Calculated properties

| Compound | Symmetry | Method | Remark | Result |
|---|---|---|---|---|
| InCuBaS3 | No. 63 | r2SCAN meta-GGA | - | net magnetic moment 0.00 μB/formula unit |
| Cu2Ge2Te3 | No. 166 | r²SCAN+rVV10 | - | net magnetic moment 0.00 μB/formula unit |
| TaAl2ZnS6 | No. 156 | r²SCAN+rVV10 | the magnetic order is undecided | total spin moment per formula unit 0.47 μB |
| K3SbO4 | No. 13 | r2SCAN meta-GGA | - | total spin moment 0.00 μB/formula unit |